Ni$_5$Sr$_2$Si$_4$ [No. 12] by r²SCAN => elastic constant (C11) 157 GPa, elastic constant (C12) -3.4 GPa, elastic constant (C13) 49.9 GPa, elastic constant (C22) 169 GPa, elastic constant (C23) 62.9 GPa, elastic constant (C33) 126 GPa